Simulation summary

| Crystal | Symmetry | Method | Result |
|---|---|---|---|
| Cs3Tl3CrBr8 | No. 12 | r²SCAN+U+rVV10 | valence band effective density of states N_v at 300 K 4.1e+20 per cm³; valence-band separation E_v1 − E_v2 within the VBM spin channel 0.64 eV; E_VBM − E_VBM(opposite spin) 0.87 eV |
| Bi3CmO6 | No. 146 | r2SCAN meta-GGA | valence band effective density of states N_v at 300 K 4.5e+19 per cm³; valence-band separation E_v1 − E_v2 within the VBM spin channel 0.11 eV; E_VBM − E_VBM(opposite spin) 0.07 eV |
| Cs2LiVF6 | No. 12 | r²SCAN+U | valence band effective density of states N_v at 300 K 1.2e+21 per cm³; valence-band separation E_v1 − E_v2 within the VBM spin channel 0.00 eV |
| Li3Ni4FeO8 | P-1 | r²SCAN+U | valence band effective density of states N_v at 300 K 2.8e+19 per cm³; valence-band separation E_v1 − E_v2 within the VBM spin channel 0.06 eV; E_VBM − E_VBM(opposite spin) 0.33 eV |
| Mn3V2O8 (manganese orthovanadate) | No. 82 | r²SCAN+U | valence band effective density of states N_v at 300 K 4.3e+20 per cm³; valence-band separation E_v1 − E_v2 within the VBM spin channel 0.00 eV; E_VBM − E_VBM(opposite spin) 0.31 eV |
| KCuAsO4 | No. 82 | r2SCAN meta-GGA | valence band effective density of states N_v at 300 K 8e+20 per cm³; valence-band separation E_v1 − E_v2 within the VBM spin channel 0.00 eV; E_VBM − E_VBM(opposite spin) 0.32 eV |
| PbV6O11 | No. 9 | r²SCAN+U | valence band effective density of states N_v at 300 K 6.6e+20 per cm³; valence-band separation E_v1 − E_v2 within the VBM spin channel 0.00 eV; E_VBM − E_VBM(opposite spin) 0.07 eV |
| NiNpMoO6 | No. 163 | r²SCAN+U | valence band effective density of states N_v at 300 K 1.5e+20 per cm³; valence-band separation E_v1 − E_v2 within the VBM spin channel 0.01 eV; E_VBM − E_VBM(opposite spin) 0.91 eV |